Computed values

When Hf$_2$TaFe$_3$ (P4/mmm, No. 123) is calculated with r²SCAN, the magnetic moment per formula unit is 0.00 μB.
We ran r2SCAN+rVV10 on PdAs$_2$S$_4$ (C2/c, No. 15) and found that its magnetic moment per formula unit is 0.00 μB.
When Ta$_3$Te$_2$ (R32, No. 155) is calculated with r²SCAN, the net moment is 0.00 μB per formula unit.
We ran LDA on Cd3MnSe4 (R3m) (remark: not the ground state) and found that its total spin moment is 4.99 μB/formula unit.
When UAu$_2$Al$_2$ (P4/nmm, No. 129) is calculated with r²SCAN, the net magnetic moment is 0.00 μB per formula unit.
We ran r2SCAN-L on Rh3Co (P63/mmc) and found that its net magnetic moment is 3.55 μB/formula unit.
We ran r²SCAN on Mn6Fe16Ge7 (Fm-3m) (remark: the magnetic order is undecided) and found that its net moment is 8.12 μB/formula unit.
We ran r²SCAN on RuNb$_2$O$_6$ (P2$_1$, No. 4) and found that its magnetic moment is 0.00 μB/formula unit.
When CoAg$_4$Cu$_3$ (P3m1, No. 156) is calculated with GGA-PBEsol (remark: another spin order may be lower), the net moment is 1.70 μB per formula unit.
We ran r²SCAN on ThCoSi (P6$_3$/mmc, No. 194) and found that its total spin moment per formula unit is 0.64 μB.
When K2NiF4-type Sr$_2$TiO$_4$ is calculated with r²SCAN, the total spin moment per formula unit is 0.00 μB.
When CoPtAl6 (R3m) is calculated with r²SCAN (remark: another spin order may be lower), the total spin moment is 1.37 μB per formula unit.
We ran GGA-PBEsol on Hf$_2$FeCo$_6$ (C2/m, No. 12) (remark: another spin order may be lower) and found that its total spin moment is 7.7 μB per formula unit.
When ScAuSn$_4$ (R3m, No. 160) is calculated with GGA-PBEsol, the magnetic moment per formula unit is 0.00 μB.
We ran r²SCAN on CsTiTaO$_5$ (Pnma, No. 62) and found that its total magnetic moment is 0.00 μB/formula unit.
We ran GGA-PBE on Cs$_3$Sb (Pm$\bar{3}$m, No. 221) and found that its net magnetic moment is 0.00 μB/formula unit.
When CrGa (Cmcm, No. 63) is calculated with HSE12s (remark: doubtful: it relaxed to a cell whose proportions differ from the given one's by over 8%; another spin order may be lower), the total spin moment is 4.19 μB per formula unit.
When Fe$_3$Ir (Fm$\bar{3}$m, No. 225) is calculated with GGA-PBEsol, the total spin moment is 8.92 μB/formula unit.
When NdTmTe3 (Pnma) is calculated with r2SCAN+rVV10 (remark: 4f moments left out), the total spin moment is 0.00 μB per formula unit.
We ran r2SCAN+rVV10 on CuHgBeGaTe$_4$ (I$\bar{4}$, No. 82) and found that its total magnetic moment per formula unit is 0.00 μB.
When ScBr$_2$F (Immm, No. 71) is calculated with vdW-DF-cx, the magnetic moment is 0.00 μB/formula unit.
When NaIn2Ga (Pnma) is calculated with r2SCAN+rVV10, the net moment is 0.00 μB per formula unit.
When Ba$_2$NiZn (Amm2, No. 38) is calculated with r²SCAN, the magnetic moment is 0.00 μB/formula unit.
We ran r2SCAN+rVV10 on BaHgPaCl$_6$ (P$\bar{3}$1c, No. 163) and found that its total spin moment is 1.00 μB per formula unit.